Be_Ga at the Au(001)/GaAs(001) interface, 1.56×10¹⁴ per cm² / DFT-r2SCAN (remark: a nearly equal site gives another shift; an idealized interface; this method failed its lab check on Si and Ge) / ΔΦ_Bn (doped − undoped): 0.28 eV
H as an interstitial at the interface of CoSi2(110) on Si(110), 0.8×10¹⁴ per cm² / DFT-r2SCAN (remark: an idealized interface; this method failed its lab check) / ΔΦ_Bn (doped − undoped): 0.04 eV